Calculated properties

Within PBEsol, Li2YScTe4 (Cmmm) is found to have a mean atomic volume of 25.9 Å³ per atom.
KBaFeO3 (Cmce) (at 300 K) was studied in r2SCAN+U, where its frequency below which phonons contribute 50% of κ_L in 100 nm grains equals 63 cm-1 and its frequency below which phonons contribute 90% of κ_L in 100 nm grains equals 579 cm-1.
Within r2SCAN with HSE06 band edges, nickel replacing bismuth (Ni_Bi) in Ba2Bi2O5 (P21/c) is found to have an unpaired electron count at charge +3 of 0.00, an unpaired electron count at charge +1 of 2, an unpaired electron count at charge 0 of 3, an unpaired electron count at charge -1 of 2 and an unpaired electron count at charge -2 of 1.
Within r2SCAN, AlSi4C4N (Pmn21) is found to have a heat of formation of -0.54 eV per atom.
Ac2TiN3H (Immm) was studied in r2SCAN, where its heat of formation equals -1.37 eV per atom.
MnNiSb2 (P-3m1) was studied in r2SCAN, where its imaginary part of the interband dielectric function at 0.5 eV equals 95, its imaginary part of the interband dielectric function at 0.75 eV equals 51, its imaginary part of the interband dielectric function at 1 eV equals 34, its imaginary part of the interband dielectric function at 1.25 eV equals 27, its imaginary part of the interband dielectric function at 1.5 eV equals 27 and its imaginary part of the interband dielectric function at 2 eV equals 20.
TaCrAl6 (P4/mmm) was studied in PBEsol+DMFT, where its maximum PM-phase persistent d-shell moment equals 1.447 Bohr magnetons and its maximum equal-time d-shell moment equals 2.327 Bohr magnetons.
Within r2SCAN + spin-orbit coupling, CB electrons in ordered Sr0.2Ca0.8Te (I4/mmm) is found to have a peak τ-scaled power factor σS²/τ at room temperature of 10 ×10¹⁰ W/(m K² s), a peak τ-scaled power factor σS²/τ at 600 K of 26 ×10¹⁰ W/(m K² s) and a peak τ-scaled power factor σS²/τ at 900 K of 47 ×10¹⁰ W/(m K² s).
Within r2SCAN, LaY2Ga (P4/mmm) is found to have a B_0 of 45 GPa.
bunsenite (nickel oxide) (at 300 K) was studied in r2SCAN+U, where its κ_L equals 42 W/mK, its κ_L (isotopically pure) equals 44 W/mK, its lattice thermal conductivity at a grain size of 100 nm equals 18 W/mK, its lattice thermal diffusivity equals 11 mm²/s, its heat capacity at constant volume (C_v) equals 3.66 MJ/(m³ K) and its anharmonic linewidth/frequency (heat-capacity-weighted, %) equals 1.3. In the lab, it shows a thermal conductivity of 0.4 W/(cm K) (273 K).
Within r2SCAN+rVV10, YBiS (P4/nmm) is found to have a mean atomic volume of 28.7 Å³ per atom.
Within r2SCAN, LiY2PtO6 (P21/c) is found to have a shortest Pt–O bond length of 1.97 angstrom, a shortest Li–O bond length of 2.02 angstrom and a shortest Y–O bond length of 2.25 angstrom.
LiLaSbH (P4/nmm) was studied in r2SCAN, where its m*_DOS (electrons) equals 0.80 mₑ, its effective DOS N_c (T = 300 K) equals 1.8e+19 per cm³, its E_CB2 − E_CB1 equals 0.56 eV, its hole effective mass equals 0.33 mₑ, its hole density-of-states effective mass equals 0.35 mₑ and its N_v at room temperature equals 5.2e+18 per cm³.
Within r2SCAN+rVV10, Sb39Se61 glass (remark: a learned potential made the glass; its conductivities tend to be high) is found to have a Cahill-Pohl minimum thermal conductivity at room temperature of 0.26 W/mK, a glass-limit thermal conductivity from Cahill's formula for T ≫ Θ_D of 0.26 W/mK, a longitudinal acoustic velocity of 2.23 km s⁻¹ and a transverse sound velocity of 1.18 km s⁻¹.
Within HSE06, BeB2S4 (P42/m) is found to have a theoretical direct band gap of 3.73 eV.
Fe3Si (triiron silicide) (Pm-3m) was studied in r2SCAN+DMFT at 600 K with a fixed double counting, where its sensitivity of the electrical resistivity to a factor-of-ten decrease in the assumed scattering rate equals 11 % and its DMFT electronic thermal conductivity κ_e at 600 K equals 15.3 W/mK.
Ga4Al2PBi4Sb (P1) was studied in PET-OMat-S (machine-learned potential), where its mean atomic volume equals 30.6 Å³ per atom.
Within r2SCAN, Zr6MnAu (I4/mmm) is found to have a net magnetic moment μ of 0.30 Bohr magnetons per atom.
C5H6O4Zn (P2/c) was studied in r2SCAN+rVV10, where its m*_DOS (electrons) equals 3.9 mₑ, its effective DOS N_c (T = 300 K) equals 1.9e+20 per cm³, its E_CB2 − E_CB1 equals 0.00 eV, its hole effective mass equals 6.8 mₑ, its hole density-of-states effective mass equals 6.1 mₑ and its N_v at room temperature equals 3.8e+20 per cm³.
CaLa2As3 (P-3m1) was studied in r2SCAN+rVV10, where its L* value equals 55, its colour parameter a* equals 6, its b* coordinate in CIELAB colour space equals -6 and its chroma (C*_ab) equals 8.
Within r2SCAN+U+rVV10, Cs2LiMoBr6 (Fm-3m) is found to have a mean atomic volume of 30.8 Å³ per atom.
Within r2SCAN, LiErO2 (P21/c) (at 600 K) is found to have a median free path of the heat carriers of 17 nm, a median heat-carrier speed of 2.7 km s⁻¹ and a median heat-carrier lifetime of 5.5 ps.
Within r2SCAN+rVV10, AgInZrSe3 (P21/m) is found to have a mean atomic volume of 24.9 Å³ per atom.
Within r2SCAN+rVV10, SiO2(110) [I-42d]/hexagonal ZnO(10-10) is found to have a work per unit area to separate the interface into two free surfaces of 0.777 J/m², a d_min (film–substrate) of 1.65 angstrom and an interface dipole potential of 0.451 eV.
Rb3Ho(AsO4)2 (P-3m1) was studied in r2SCAN shifted to the HSE06 gap (remark: 4f levels left out), where its photon energy hν at the 1 per micron onset of direct absorption equals 6.65 eV, its theoretical onset–gap separation (E_onset − E_gap) equals 0.92 eV, its photon energy hν at the 10 per micron onset of direct absorption equals 6.97 eV, its α_dir(589 nm) equals 0.00 per μm and its maximum theoretical PV efficiency for a 0.5-micrometer-thick absorber (direct absorption only) equals 0.0 %.
Within r2SCAN, Ca2Ge2Si (C2/m) is found to have a L* value of 69, a colour parameter a* of 2, a b* coordinate in CIELAB colour space of -3 and a chroma (C*_ab) of 3.
Sb25Ge21Se54 glass was studied in r2SCAN+rVV10 (remark: a learned potential made the glass), where its harmonic phonon specific heat at 500 K equals 0.278 kJ/(kg K) and its harmonic phonon specific heat at 600 K equals 0.279 kJ/(kg K).
Within HSE06, the oxygen self-interstitial (O_i) in ordered Hg0.5Cd0.5O (R-3m) is found to have a charge-state transition level (+/0) referenced to the VBM of 0.21 eV and a charge-state transition level (+/0) under the CBM of 1.71 eV.
Tantalum replacing titanium (Ta_Ti) (site 2 of 2) in Ti3VC3 (Cmcm) (1 in 12) was studied in PET-OMAD-S (machine-learned potential), where its substitution energy equals 0.04 eV.
Within HSE06, K2AgIrCl6 (P-3m1) (+1% uniaxial strain along [1-100], other dimensions held) is found to have a minimum optical phonon frequency ω_min at the Γ point (imaginary modes negative) of -38.86 cm-1.
Within r2SCAN, Zr3NbSb (C2/m) is found to have a magnitude of the Sb quadrupole coupling constant of 111 MHz and a max. NQR freq. (Sb) of 33.2 MHz.
Within r2SCAN+rVV10, Ba2SnBi2 (Immm) is found to have a stiffness matrix element C11 of 56.3 GPa, a stiffness matrix element C12 of 34.6 GPa, a stiffness matrix element C13 of 20.2 GPa, a stiffness matrix element C22 of 54.0 GPa, a stiffness matrix element C23 of 16.9 GPa and a stiffness matrix element C33 of 73.6 GPa.